Computed values

| Crystal | Space group | Case | Functional | Remark | Result |
|---|---|---|---|---|---|
| zincblende zinc selenide | #216 | defect pair of Se-site N and Se-site N | DFT (r2SCAN) | - | metastable trap level Et − Ev (−1/−2) 0.37 eV |
| NaGaOS | #26 | - | hybrid DFT (HSE06) | - | computed Eg (direct) 4.16 eV; computed SOC-corrected band gap 4.07 eV |
| Cr₄ZnGeN₂ | #187 | - | DFT (r2SCAN) | - | average Bader volume of Cr 10.0 Å3; average Bader volume of Zn 16.7 Å3; average Bader volume of Ge 17.3 Å3; average Bader volume of N 9.9 Å3 |
| BaAl4S7 | Pmn21 | at 600 K | DFT (r2SCAN) | - | lattice thermal conductivity (kL) 0.75 W m-1 K-1; lattice thermal conductivity κl in the absence of isotopic disorder 0.75 W m-1 K-1; lattice thermal conductivity at a crystallite size of 100 nm 0.73 W m-1 K-1; phonon thermal diffusivity Dph 0.43 mm²/s; isochoric volumetric heat capacity 1.72 MJ/(m³ K); heat-capacity-weighted anharmonic linewidth (% of frequency) 6.1 |
| Mn₂Ni₄GaAl | #123 | - | DFT (r2SCAN) | - | absolute value of the nuclear quadrupole coupling constant of gallium 3.54 MHz; position of the highest-frequency peak in the gallium NQR spectrum 1.77 MHz; principal component of the electric field gradient at the aluminum site 0.19 ×10²¹ V/m²; EFG asymmetry parameter η at the Al site 0.00; absolute value of the nuclear quadrupole coupling constant of aluminum 0.690 MHz; position of the highest-frequency peak in the aluminum NQR spectrum 0.207 MHz |
| BaIr₂P₂ | #154 | - | DFT (r2SCAN) | - | mn* parallel to the (001) plane 0.79 mₑ; conduction-band effective mass along c 0.30 mₑ |
| Mg₂Al₂Po₅ | #164 | - | r²SCAN+rVV10 | - | shear elastic modulus 15.1 GPa; Young's modulus 38.7 GPa; lateral contraction ratio ν 0.28; volumetric mass density 6.49 g cm⁻³; bulk modulus B 29.2 GPa; universal anisotropy factor AU 0.52 |
| BiNF₃ | #15 | - | r²SCAN+rVV10 | - | maximum phonon wavenumber 2411 cm-1; ⟨ωph⟩ 276 cm-1; first-moment Debye temperature 530 K; widest phononic band gap 1879 cm-1; energy of zero-point lattice vibrations 51.3 meV/atom; isochoric specific heat capacity (298 K) 0.388 J g⁻¹ K⁻¹ |
| Rb2PtSe2 | Immm | - | r²SCAN+rVV10 | - | hole effective mass along the a axis 0.82 mₑ; hole eff. mass (b direction) 1.2 mₑ; effective mass of holes in the c direction 11 mₑ |
| W2FePt | P4/mmm | - | DFT (r2SCAN) | - | principal component of the electric field gradient at the tungsten site -3.96 ×10²¹ V/m²; principal component of the electric field gradient at the iron site -9.39 ×10²¹ V/m²; EFG asymmetry parameter η at the Fe site 0.00 |
| BeZnGe₂As₄ | #121 | Ge-site Ga | a hydrogen-like model (on r²SCAN's band mass) | a hydrogen-like estimate | acceptor level above the VBM 0.02 eV; deepest defect transition level, from the nearer of the VBM and CBM 0.02 eV |
| MgZn₄Se₂Te₃ | #160 | - | DFT (r2SCAN) | - | minimum optical phonon frequency ω_min at the Γ point (imaginary modes negative) 29.32 cm-1 |